DFT-r2SCAN run on HfSc₂Se₄ in Cmmm, orthorhombic finished: spin polarisation of the current, negative for the minority spin = 0.00 %, lowest plasma frequency of any direction = 3.48 eV, highest plasma frequency of any direction = 4.26 eV, resistivity times mean free path = 18.3 10⁻¹⁶ Ω m², resistivity times mean free path, along the best axis = 15.4 10⁻¹⁶ Ω m², resistivity times mean free path, along the worst axis = 22.3 10⁻¹⁶ Ω m²
DFT-r2SCAN run on Zn₆Cu₆Ge in I4/mmm, tetragonal finished: spin polarisation of the current, negative for the minority spin = 0.00 %, lowest plasma frequency of any direction = 6.45 eV, highest plasma frequency of any direction = 7.92 eV, resistivity times mean free path = 10.3 10⁻¹⁶ Ω m², resistivity times mean free path, along the best axis = 9.3 10⁻¹⁶ Ω m², resistivity times mean free path, along the worst axis = 13.3 10⁻¹⁶ Ω m²
DFT-r2SCAN run on Be₅Si₃ in Cmcm, orthorhombic finished: spin polarisation of the current, negative for the minority spin = 0.00 %, lowest plasma frequency of any direction = 2.50 eV, highest plasma frequency of any direction = 3.69 eV, resistivity times mean free path = 28.5 10⁻¹⁶ Ω m², resistivity times mean free path, along the best axis = 20.5 10⁻¹⁶ Ω m², resistivity times mean free path, along the worst axis = 49.6 10⁻¹⁶ Ω m²
DFT-r2SCAN run on Ga₉Co₃Lu₂ in Cmcm, orthorhombic finished: spin polarisation of the current, negative for the minority spin = 0.00 %, lowest plasma frequency of any direction = 2.30 eV, highest plasma frequency of any direction = 3.40 eV, resistivity times mean free path = 23.1 10⁻¹⁶ Ω m², resistivity times mean free path, along the best axis = 18.7 10⁻¹⁶ Ω m², resistivity times mean free path, along the worst axis = 39.1 10⁻¹⁶ Ω m²